DFT results

When Ba3Ga2Al3 (space group P63/mmc) is calculated with r²SCAN, the wavelength of the dip in R(λ) is 480 nm and the reflectance at the dip is 49 %. When BaCu2Al (space group R-3m) (+2.25% uniaxial strain along [0001]) is calculated with PBEsol, the volume per atom is 22.6 A^3/atom. We ran MACE-MPA-0 (machine-learned potential) on WMnFeGa (space group F-43m) and found that its bulk modulus K is 213 GPa. We ran r²SCAN on Pd4SnSb (space group C2/m) and found that its interband ε_2 at 3 eV is 11 and its interband ε_2 at 5 eV is 7.3. We ran r2SCAN+rVV10 on C4H3Cl4O4Rb (space group P-1) and found that its bulk modulus K is 14 GPa. When Y2Ru3Ge5 (space group Ibam) is calculated with r²SCAN, the Drude plasma energy ħΩ_p is 1.44 eV, the root-mean-square Fermi velocity is 3.37 ×10⁵ m/s, the ρ·λ is 87.1 ×10⁻¹⁶ Ω m², the lowest Drude plasma frequency is 0.79 eV, the highest plasma frequency ω_p in any direction is 1.93 eV and the figure of merit ρλ along the optimal transport axis is 53.0 ×10⁻¹⁶ Ω m². We ran r²SCAN on MgHgZn2Te4 (space group P3m1) (-1% biaxial strain in the (0001) plane) and found that its softest optical mode frequency at q = 0 (negative if unstable) is 23.22 cm-1. When Pt2Cu3Ag3 (space group R-3m) (2 + 2 superlattice) is calculated with PBEsol, the mean density of states in a window of roughly ±0.4 eV centred on E_F is 0.405 states/eV per atom. When Sc3AlSi2 (space group Immm) is calculated with r²SCAN, the mean density of states in a window of roughly ±0.4 eV centred on E_F is 0.516 states/eV per atom. When Ba2Ni2Zn7 (space group P-1) is calculated with r²SCAN, the average volume of barium atoms by Bader partitioning is 27.6 Å3, the average volume of nickel atoms by Bader partitioning is 15.9 Å3 and the average volume of zinc atoms by Bader partitioning is 19.8 Å3. We ran r2SCAN+U on Gd2Ni2O5 (space group P21/m) and found that its calculated energy band gap is 2.42 eV. When the (10-1) surface of YO(OH) (space group P21/m) (ending in H over O, from the bulk band edges) is calculated with HSE06, the VBM depth below vacuum is 6.43 eV.